DFT results

Formula  Symmetry  Method  Result
Al6Ni3Ce  P6/mmm, #191  r2SCAN  volume of the conventional unit cell 151.0 Å³; number of formula units Z 1
Cu6S4SeTe  P3m1  PET-MAD-S 1.6 (machine-learned potential)  conventional cell volume 225.2 Å³; number of atoms in the cell 12
BiLiF4  P21/c, #14  r2SCAN  unit cell volume 167.9 Å³; number of atoms in the cell 12
Zn3Pt12Nb  P4/mmm, #123  r2SCAN  volume of the unit cell 239.8 Å³; number of formula units Z 1